Calculated properties

Q: What does r²SCAN+U give for KLi₆UO₆ in R3̄m, No. 166?
A: The elastic tensor component C11 is 157 GPa, the elastic tensor component C12 is 69.7 GPa, the elastic tensor component C13 is 43.8 GPa, the elastic tensor component C33 is 189 GPa, the elastic tensor component C44 is 41.7 GPa and the elastic tensor component C14 is 18.4 GPa.

Task: estimate the DFT (r2SCAN) result for Bi6ZnO8(SO4)2 in C2.
Answer: elastic tensor component C44 29.9 GPa, elastic tensor component C55 37.1 GPa, elastic tensor component C66 20.4 GPa, elastic tensor component C15 2.2 GPa, elastic tensor component C25 -0.5 GPa and elastic tensor component C35 -3.3 GPa

Task: estimate the DFT (r2SCAN) result for CrAu₃ in I4/mmm, No. 139.
Answer: elastic tensor component C11 183 GPa, elastic tensor component C12 110 GPa, elastic tensor component C13 127 GPa, elastic tensor component C33 182 GPa, elastic tensor component C44 63.8 GPa and elastic tensor component C66 35.1 GPa

Q: What does DFT (r2SCAN) give for ordered Sn₀.₅Ge₀.₅F₃ in C2/m, No. 12?
A: The elastic tensor component C11 is 27.5 GPa, the elastic tensor component C12 is 45.4 GPa, the elastic tensor component C13 is 28.0 GPa, the elastic tensor component C22 is 107 GPa, the elastic tensor component C23 is 51.2 GPa and the elastic tensor component C33 is 84.6 GPa.